At the r2SCAN+rVV10 level, monoclinic Cs3UNp2Se6 (space group C2/m, no. 12) shows a calculated least direct gap of 0.18 eV and a calculated band gap with spin-orbit coupling of 0.00 eV.
At the r2SCAN level, monoclinic Ca4GdO(BO3)3 (space group Cm, no. 8) shows a mean spins with what they induce (Gd) of 7 μB.
At the r2SCAN level, orthorhombic Sr2PtAgSn2 (space group Pmc21, no. 26) shows an interband ε2 (0.5 eV) of 55, an interband ε2 (0.75 eV) of 34, an interband ε2 (1 eV) of 26, an interband ε2 (1.25 eV) of 17, an interband ε2 (1.5 eV) of 12 and an interband ε2 (2 eV) of 10.
According to r2SCAN with spin–orbit coupling, holes in Ba3MgNb2O9 (space group P-3m1) has a Seebeck coefficient at 300 K (doping 1e+18 per cm³) of 744 μV/K, a Seebeck coefficient at 300 K (doping 1e+19 per cm³) of 546 μV/K, a Seebeck coefficient at 300 K (doping 1e+20 per cm³) of 349 μV/K and a Seebeck coefficient at 300 K (doping 1e+21 per cm³) of 163 μV/K.
According to r2SCAN, monoclinic ZrAu2Zn6 (space group C2/m, no. 12) has a states at Fermi level with spin-orbit coupling of 0.31 per eV per atom.
According to r2SCAN+rVV10 with HSE06 band edges, a rhombohedral MgAl2Se4(0001)/tetragonal AgGaS2(101) heterostructure has a valence offset (film less substrate) of 0.31 eV and a conduction offset (film less substrate) of -0.01 eV.
At the r2SCAN with HSE06 band edges level, the point defect V_O in triclinic CaGeO3 (space group P-1, no. 2) (2i site, fractional coordinates 0.36, 0.88, 0.62, growth regime where this defect forms most readily) (remark: further charges may be stable) shows a formation energy with Fermi level at valence band top (charge +2) of -3.82 eV and a formation energy with Fermi level at valence band top (charge 0) of 0.56 eV.
At the r2SCAN level, rhombohedral GeNb2O6 (space group R3m, no. 160) shows an energy above hull of 75 meV/atom, a cohesive energy of 6.23 eV/atom and a density of 4.81 g/cm³.
According to SCAN, the point defect V_Sn (q = 0) in triclinic ordered PbSnS1.5Te0.5 (space group P-1, no. 2) (32 atoms per supercell, pure elements as reference) (remark: doubtful: it includes the strain energy of another functional's geometry) has a defect formation energy of 0.5 eV.
At the r2SCAN level, cubic AgZn2 (space group Fd-3m, no. 227) shows a nearest neighbours (Zn–Zn) of 2.51 Å and a nearest neighbours (Ag–Zn) of 2.95 Å.
According to r2SCAN+D3(BJ)-ATM, triclinic Sc3S4 (space group P-1, no. 2) has a density of states within about 0.4 eV of the Fermi level of 0.295 states/eV per atom.
At the r2SCAN level, rhombohedral In5N3P2 (space group R-3m, no. 166) shows an elastic constant C33 of 220.6 GPa, an elastic constant C44 of 68.17 GPa, a Poisson's ratio (Hill average) of 0.306, a longitudinal speed of sound in a polycrystal of 5.298 km/s, a transverse speed of sound in a polycrystal of 2.800 km/s and an elastic Debye temperature of 372.4 K.
At the r2SCAN level, tetragonal CsRb2OsO4 (space group I-4m2, no. 119) shows an electron density of states mass of 6.1 m_e, an effective density of conduction states at 300 K of 3.7e+20 per cm³, a distance to the next conduction band of its spin of 0.21 eV, a hole mass of 28 m_e, a hole density of states mass of 19 m_e and an effective density of valence states at 300 K of 2.2e+21 per cm³.
At the HSE06 level, MnPS (space group P21/c) shows a calculated band gap of 0.7 eV.
According to r2SCAN+rVV10 shifted to the HSE06 gap, monoclinic LiScBr4 (space group P2/m, no. 10) has an onset of direct absorption at 1 per μm of 3.67 eV, a calculated onset above band gap of 0.07 eV, an onset of direct absorption at 10 per μm of 4.54 eV, a direct absorption at 589 nm of 0.00 per μm and an efficiency of an ideal solar cell 0.5 μm thick by direct absorption of 0.6 %.
According to HSE06, the point defect Zr_Au (q = 0) (next to 5 Au and 5 Zr) in tetragonal Zr2PdAu3 (space group P4mm, no. 99) (24 atoms per supercell, pure elements as reference) (remark: doubtful: it includes the strain energy of another functional's geometry) has a defect formation energy of 2.4 eV.
According to WC, tetragonal MgSc2Sn (space group P4/mmm, no. 123) has a density of states within about 0.2 eV of the Fermi level of 1.094 states/eV per atom and a mean Fermi velocity of 2.605 10⁵ m/s.
According to r2SCAN, PbFCl-type GdOCl has a net moment of 0.0 μB/atom.
At the r2SCAN level, rhombohedral Mg2GaVO6 (space group R3, no. 146) shows a mean electron mass of 2.60 m_e.
At the GW (G₀W₀@r2SCAN) level, monoclinic Bi3SbSe2Te4 (space group Pm, no. 6) shows a calculated band gap of 0.6 eV.
At the r2SCAN level, CuIn3Si2 (space group Pbcm) shows an energy of formation of 0.0 eV/atom.
At the PET-OMat-S (machine-learned potential) level, cubic Ba2ZrMnO6 (space group Fm-3m, no. 225) (remark: not the ground state) shows a shear modulus (Hill average) of 97.30 GPa, a Young's modulus (Hill average) of 238.9 GPa, an elastic constant C11 of 271.5 GPa, an elastic constant C12 of 83.55 GPa, an elastic constant C44 of 99.59 GPa and a Poisson's ratio (Hill average) of 0.228.
According to r2SCAN, orthorhombic Ca2RhPtZn (space group Imm2, no. 44) has an elastic constant (C44) of 23.8 GPa, an elastic constant (C55) of 49.0 GPa and an elastic constant (C66) of 33.1 GPa.
According to r2SCAN+rVV10, trigonal Cs6Po2O (space group P-3m1, no. 164) has an energy above hull of 0.0 meV/atom, a cohesive energy of 2.59 eV/atom, a density of 5.29 g/cm³ and a formation energy with spin-orbit coupling of -1.165 eV/atom.